Calculated properties

1. CdIn2GeSb4 (space group I-42m, No. 121): r2SCAN+rVV10 volume of the conventional unit cell (16 atoms) 525.9 Å³
2. BiSbTe3 (space group R3m, No. 160): PBE+D4 volume of the conventional unit cell (hexagonal axes) 494.4 Å³, number of formula units Z 3, volume per atom 32.96 Å³